First-principles data

monoclinic Sr₃CuSb₂O₉ [C2/m] by r²SCAN => valence-band separation Ev1 − Ev2 within the VBM spin channel 0.52 eV
HgFe2Br6Cl2 [P-3] by r2SCAN+U+rVV10 => valence-band separation Ev1 − Ev2 within the VBM spin channel 0.01 eV
trigonal Cs₂NaCrI₆ [P3̄m1] by r2SCAN+U+rVV10 => valence-band separation Ev1 − Ev2 within the VBM spin channel 0.10 eV
monoclinic Ag₂MgNpS₄ [P2/m] by r²SCAN => valence-band separation Ev1 − Ev2 within the VBM spin channel 0.28 eV
monoclinic Na₃Y₂UTe₆ [C2/m] by r2SCAN+rVV10 => valence-band separation Ev1 − Ev2 within the VBM spin channel 0.00 eV
cubic Eu₂RuH₆ [Fm3̄m] by r²SCAN => valence-band separation Ev1 − Ev2 within the VBM spin channel 0.00 eV, depth of the opposite-spin valence-band top below the VBM 2.38 eV
TlMn2SnO6 [P1] by r2SCAN+U => valence-band separation Ev1 − Ev2 within the VBM spin channel 0.09 eV
Fr2VAs2 [Ibam] by r2SCAN+rVV10 => valence-band separation Ev1 − Ev2 within the VBM spin channel 0.10 eV